Computed values

* Sr3Al2P4 (space group C2/c): r2SCAN meta-GGA mean phonon frequency (Sr) 110 cm-1, mean phonon frequency (Al) 291 cm-1, mean phonon frequency (P) 248 cm-1
* CrSiAsO (space group No. 26): r2SCAN meta-GGA mean phonon frequency (Cr) 219 cm-1, mean phonon frequency (Si) 344 cm-1, mean phonon frequency (As) 172 cm-1, mean phonon frequency (O) 467 cm-1
* InFeMgO4 (space group No. 74): r2SCAN+U mean phonon frequency (Mg) 319 cm-1, mean phonon frequency (Fe) 265 cm-1, mean phonon frequency (In) 184 cm-1, mean phonon frequency (O) 436 cm-1
* SrCo2(PO4)2 (space group P-1): r2SCAN+U mean phonon frequency (Sr) 133 cm-1, mean phonon frequency (Co) 208 cm-1, mean phonon frequency (P) 640 cm-1, mean phonon frequency (O) 504 cm-1